First-principles data

| Formula | Space group | Method | Remark | Magnetic moment [μB per formula unit] |
|---|---|---|---|---|
| monoclinic KFeTaN₃ | Cc | r²SCAN+rVV10 | - | 0.00 |
| rhombohedral Li₃MnU₃S₈ | R3̄m | r2SCAN | - | 12.0 |
| orthorhombic RuF₂Br₂ | Cmmm | LDA | not the ground state | 1.95 |
| trigonal ScHf₅As₆Se₁₂ | P31m | r2SCAN | - | 0.00 |
| Sc2CuAu | P4/mmm | r²SCAN+rVV10 | - | 0.00 |
| Na2SnCl6 | R3 | r2SCAN | - | 0.00 |
| monoclinic Ca₃Be₄Zn₂As₆ | C2/m | r²SCAN+rVV10 | - | 0.00 |
| HgCd2O3 | C2 | r2SCAN | - | 0.00 |